{"formula": "lanthanum gold oxide (LaAuO₃)", "sg": "P2₁/c", "xc": "MPB, on r²SCAN with the gap of HSE06", "least pitch of two waveguides at 532 nm [nm]": 649}